Calculated properties

Cu<sub>3</sub>Na<sub>3</sub>P<sub>2</sub> (#166), temperature: 300, doping: 20 by DFT-r2SCAN => inertial (conductivity) effective mass at 300 K with 10²⁰ electrons/cm³ 0.30 m_e, n-type Fermi surface complexity factor N<sub>v</sub>*K* at 10²⁰ cm⁻³ and 300 K 7.2, peak thermoelectric power factor (PF) for electrons along the most favorable axis at 300 K with a constant relaxation time of 10 fs 22.6 μW/(cm K²), hole conductivity effective mass m*<sub>c</sub> (p = 10²⁰ cm⁻³, T = 300 K) 0.67 m_e, Fermi surface complexity factor at 300 K for a hole concentration of 10²⁰ cm⁻³ 2.9, best-axis power factor S²σ at optimal hole doping at 300 K for a relaxation time of 10 fs 13.1 μW/(cm K²)
ZnSr<sub>2</sub>N<sub>2</sub> (#139), temperature: 300, doping: 20 by r²SCAN with spin-orbit coupling => inertial (conductivity) effective mass at 300 K with 10²⁰ electrons/cm³ 0.55 m_e, n-type PF_max (300 K, τ = 10 fs) 18.3 μW/(cm K²), peak thermoelectric power factor (PF) for electrons along the most favorable axis at 300 K with a constant relaxation time of 10 fs 29.6 μW/(cm K²), hole conductivity effective mass m*<sub>c</sub> (p = 10²⁰ cm⁻³, T = 300 K) 1.20 m_e, maximum p-type power factor at 300 K (τ = 10 fs) 15.3 μW/(cm K²), best-axis power factor S²σ at optimal hole doping at 300 K for a relaxation time of 10 fs 22.9 μW/(cm K²)